According to DFT (PBE), L12 NbCo3 (Pm-3m) has a unit cell volume (4 atoms) of 48.02 Å³.

According to AM05, Sc₃Ag₂Zn (P4/mmm, No. 123) has a unit cell volume of 113.9 Å³ and a number of formula units Z of 1.

According to vdW-DF3-opt1, KTlTe₂ (I4/mcm, No. 140) has a unit cell volume of 532.8 Å³ and a number of atoms in the cell of 16.

At the r2SCAN+rVV10 level, antiperovskite Sr₃GeO (Pnma, No. 62) shows a unit cell volume of 508.8 Å³, a number of formula units Z of 4 and a volume per atom of 25.44 Å³.

At the r2SCAN meta-GGA level, β-tin silicon (I4₁/amd, No. 141) shows a unit cell volume (4 atoms) of 60.85 Å³.

According to r2SCAN+rVV10, ScInHfS₅ (R3̄m, No. 166) has a unit cell volume (hexagonal axes, 192 atoms) of 4416 Å³.

According to r2SCAN+rVV10, KMnH2F6 (P-1) has a unit cell volume (Z = 1) of 123.0 Å³ and a volume per atom of 12.30 Å³.

According to DFT (PBEsol), MgHg4Te5 (I-4m2) has a unit cell volume of 685.7 Å³ and a number of formula units Z of 2.

At the DFT (PBEsol) level, FePb₂TaO₆ (Fm3̄m, No. 225) shows a unit cell volume of 509.4 Å³ and a number of formula units Z of 4.

At the SevenNet-l3i5 (machine-learned potential) level, Ba₃Sn₂ (P4₃2₁2, No. 96) shows a unit cell volume of 828.9 Å³, a number of formula units Z of 4 and a volume per atom of 41.45 Å³.

According to r2SCAN meta-GGA, Y₆Pd₂In (Immm, No. 71) has a unit cell volume of 975.6 Å³ and a number of atoms in the cell of 36.

According to Stillinger-Weber (force field), Zn₃S₂Se (R3m, No. 160) has a unit cell volume (hexagonal axes, 18 atoms) of 375.7 Å³.

According to r2SCAN meta-GGA, CaWO4 (I41/a) has a unit cell volume (24 atoms) of 311.8 Å³.

According to MACE-MPA-0 (machine-learned potential), Na₃Li₃Zn₂NiO₆ (P31m, No. 157) has a unit cell volume (Z = 1) of 168.3 Å³.

At the r2SCAN meta-GGA level, Au₃In₄Sn₂ (I4̄m2, No. 119) shows a unit cell volume (18 atoms) of 435.2 Å³.

At the r2SCAN+U level, SrNi₂TeO₆ (R3, No. 146) shows a unit cell volume (hexagonal axes) of 359.4 Å³, a number of atoms in the cell of 30 and a volume per atom of 11.98 Å³.

At the r2SCAN meta-GGA level, ReRh₆Ir₄ (C2/m, No. 12) shows a unit cell volume (22 atoms) of 307.3 Å³ and a volume per atom of 13.97 Å³.

According to r2SCAN+U+rVV10, Rb₂MnCl₅ (P4/mmm, No. 123) has a unit cell volume (Z = 1) of 236.2 Å³.

At the r2SCAN meta-GGA level, CdHg₄Zn₃S₈ (P3m1, No. 156) shows a unit cell volume of 374.8 Å³ and a number of formula units Z of 1.

According to r2SCAN+rVV10, MnTeSe₄ (C2/m, No. 12) has a unit cell volume (Z = 2) of 293.3 Å³.

According to HSE06+D3, GaAl₂S₃ (C2/m, No. 12) has a unit cell volume of 541.9 Å³ and a number of atoms in the cell of 24.

At the r2SCAN-L level, Hf₃Pd₂Al₃ (P6̄2m, No. 189) shows a unit cell volume (8 atoms) of 145.6 Å³.

According to r2SCAN+D3(BJ), HgO (P63mc) (remark: doubtful: it relaxed to a cell whose proportions differ from the given one's by over 8%) has a unit cell volume (Z = 2) of 67.33 Å³.

At the DFT (PBEsol) level, Y2AuO4 (I4/mmm) shows a unit cell volume of 186.2 Å³ and a number of formula units Z of 2.

According to r2SCAN+rVV10, K3BrCl2 (P-3m1) has a unit cell volume of 190.7 Å³, a number of atoms in the cell of 6 and a volume per atom of 31.79 Å³.

According to r2SCAN+rVV10, CrO(SeO₄) (C2/c, No. 15) has a unit cell volume of 341.9 Å³ and a number of formula units Z of 4.

At the HSE06 hybrid DFT level, Hf₂PtSi₂ (Immm, No. 71) shows a unit cell volume (Z = 2) of 164.8 Å³.

According to r2SCAN+rVV10, CsLiInCl₅ (P4/nmm, No. 129) has a unit cell volume of 402.6 Å³ and a number of formula units Z of 2.

According to r2SCAN meta-GGA, Ta₂Se₃ (P2₁/m, No. 11) has a unit cell volume (Z = 2) of 203.8 Å³.

According to HSE06 hybrid DFT, Zr₂GaSb₃ (P4̄m2, No. 115) has a unit cell volume of 133.5 Å³ and a number of formula units Z of 1.

At the DFT (PBEsol) level, Ba₄Mg₃Cd (P4/mmm, No. 123) shows a unit cell volume of 305.9 Å³ and a number of formula units Z of 1.

At the MACE-MPA-0 (machine-learned potential) level, PdPtSi₂ (Pmn2₁, No. 31) shows a unit cell volume of 119.6 Å³ and a number of atoms in the cell of 8.